First-principles data

## MnSbO<sub>2</sub>At (P2<sub>1</sub>/m, no. 11)
r2SCAN+rVV10 results
quadrupole coupling size (Sb): 338 MHz
highest NQR line (Sb): 96.7 MHz
field gradient Vzz (At): 65.8 ×10²¹ V/m²
field gradient's asymmetry (At): 0.41